EAM (force field) predicts that tetragonal Ag2Co2Cu3 (space group I4mm) has a mean atomic volume of 13.5 Å^3/atom.
DFT (r2SCAN) gives orthorhombic Al6NiRh5 (space group Immm) a bulk modulus under hydrostatic loading of 205 GPa.
r2SCAN+rVV10 gives orthorhombic C3H4N2S (space group Pbca) a NN H–N separation of 1.01 Å, a NN C–H separation of 1.08 Å, a NN C–N separation of 1.32 Å and a NN C–S separation of 1.73 Å.
DFT (r2SCAN) gives HfTaMoRh (space group F-43m) a bulk elastic modulus of 218 GPa.